DFT results

CsY(CN2)F2 (P4/nmm) by r2SCAN meta-GGA => unit-cell volume (Z = 2) 277.5 Å³, volume per atom 19.82 Å³
trigonal InGa$_{2}$N$_{3}$ (P3m1) by PET-OMAD-S (machine-learned potential) => cell volume V 76.36 Å³, number of atoms in the cell 6